Computed values

formula, space group, theory, result
CdHgZn2Te4, #115, PBEsol+D3, cell volume V 237.3 Å³; number of atoms in the cell 8
NaSc(SeO3)2, #62, revPBE, cell volume V (Z = 4) 632.0 Å³
AgScSeTe, #160, DFT-LDA, "cell volume V (hexagonal axes, Z = 3) 283.7 Å³; volume per atom 23.64 Å³"
SrIr3GaSi, #187, r²SCAN, cell volume V 103.7 Å³; number of atoms in the cell 6